First-principles data

[r2SCAN+rVV10 with HSE06 band edges] Ca1 P2 Sr1 in P-62m, substitutional N on the P site (NP), 4h (1/3, 2/3, z) site with z = 0.31, growth conditions minimizing the defect formation energy (remark: further charges may be stable): defect formation energy at mid-gap = 2.06 eV
[r2SCAN with HSE06 band edges] Cu2 In2 S5 Zn1 in Cm, substitutional Li on the Zn site (LiZn), growth conditions most conducive to defect formation: defect formation energy at mid-gap = 0.07 eV